Al3CrMoSi (space group P2/c)
functional: r²SCAN
total spin moment: 0.00 μB per formula unit

B2RaS4 (space group P4/n)
functional: r2SCAN+rVV10
total magnetic moment per formula unit: 0.00 μB

CuH12N4O8Re2 (space group P-1)
functional: r2SCAN+rVV10
total magnetic moment per formula unit: 1.00 μB

B4Ni5Sc2 (space group C2/m)
functional: r²SCAN
magnetic moment: 0.00 μB per formula unit

AlAu2Ti (space group P4/mmm)
functional: OFR2
net magnetic moment: 1.03 μB per formula unit

AuSr (space group Pm-3m)
functional: r²SCAN
total spin moment: 0.00 μB/formula unit

BaSrAuBi (space group F-43m)
functional: r2SCAN+rVV10
net magnetic moment per formula unit: 0.00 μB

CoCu2Ni (space group P3m1)
functional: GGA-PBEsol
remark: another spin order may be lower
magnetic moment: 2.27 μB/formula unit

Cs4Pd (space group I4/mmm)
functional: r2SCAN+rVV10
magnetic moment per formula unit: 0.00 μB

CaGa2 (space group I4_1/amd)
functional: r²SCAN
magnetic moment: 0.00 μB per formula unit

Al12W (space group Im-3)
functional: revTPSS
magnetic moment: 0.00 μB/formula unit

Ba7Gd6NiTe12 (space group R-3)
functional: r²SCAN
total magnetic moment: 0.00 μB per formula unit

BaZnSi (space group P4/nmm)
functional: rev-vdW-DF2
total magnetic moment: 0.00 μB/formula unit

Co3Mn (space group P4/mmm)
functional: GGA-PBEsol
magnetic moment per formula unit: 7.57 μB

rubidium tetrafluoroborate (space group P4_2/nmc)
functional: r²SCAN
total magnetic moment per formula unit: 0.00 μB

Li5Fe4Co2As6 (space group Pmm2)
functional: r²SCAN
total magnetic moment: 0.00 μB/formula unit

MnO3Pt (space group R3c)
functional: r²SCAN
net magnetic moment: 0.00 μB/formula unit

NiCoFeO4 (space group Imma)
functional: r2SCAN+U
net moment: 3.00 μB/formula unit

F6FeRbTl (space group Imma)
functional: r²SCAN
total spin moment per formula unit: 0.00 μB

CuS8Sn4 (space group F-43m)
functional: r2SCAN+rVV10
magnetic moment: 0.00 μB/formula unit

CuO8Sn7 (space group Cm)
functional: vdW-DF-C09
remark: doubtful: the run may have ended in a false, metastable or unconverged electronic or spin state
total magnetic moment per formula unit: 0.00 μB

LaRe2Si2 (space group Imma)
functional: r²SCAN
magnetic moment: 0.00 μB/formula unit

Cl4MoNi2Se4W (space group P-6m2)
functional: r2SCAN+rVV10
remark: the magnetic order is undecided
total spin moment per formula unit: 4.00 μB

STeZn2 (space group Pmc2_1)
functional: r2SCAN+rVV10
total spin moment: 0.00 μB/formula unit

Co2Fe5Pd3 (space group P2/m)
functional: GGA-PBEsol
remark: another spin order may be lower
net moment per formula unit: 18.28 μB

Cu3LaO6 (space group P-3m1)
functional: r²SCAN
net moment: 0.00 μB per formula unit

GeNa2O2Te (space group P2_1)
functional: r²SCAN
total spin moment: 0.00 μB/formula unit

thallium thiocyanate (space group R3m)
functional: r²SCAN
total spin moment per formula unit: 0.00 μB

Bi7O18Ta3 (space group C2/m)
functional: r²SCAN
total magnetic moment: 0.00 μB per formula unit

HfN5Ti4 (space group R-3m)
functional: r²SCAN
total magnetic moment: 0.00 μB/formula unit

Bi2Ge3Te6 (space group Cm)
functional: r2SCAN+rVV10
total spin moment: 0.00 μB/formula unit

ClIMn (space group Pmmn)
functional: r2SCAN+rVV10
magnetic moment per formula unit: 0.00 μB